Computed values

MnPtCu2 (I4/mmm, #139), (100) face, 7.4 Å thick film by HSE06 (remark: doubtful: it includes the strain energy of another functional's geometry) → surface energy γ 1.59 J/m²
L12 YPt3 (Pm-3m), (100) surface, ending in half a plane of Pt over YPt by r2SCAN → average surface stress (fxx + fyy)/2 (positive in tension) 0.8 N/m